Simulation summary

At the r2SCAN+rVV10 level, a (100) slab of orthorhombic ordered CdTe0.25Se0.75 (space group #25) (terminated by Cd2Se2 over Cd2TeSe and, on the other side, terminated by Cd2TeSe over Cd2Se2) shows an averaged surface energy E_surf of 0.43 J m-2 and a mean tensile surface stress averaged over in-plane directions of 0.3 N/m.
At the r2SCAN level, a (111) slab of cubic Hf3SiO8 (space group #215) (terminated by O over 3 O and Hf3Si and, on the other side, terminated by 3 O over O and Hf3Si) shows an averaged surface energy E_surf of 1.38 J m-2, a position of filled surface states above the valence band edge of 0.94 eV and a mean tensile surface stress averaged over in-plane directions of 2.8 N/m.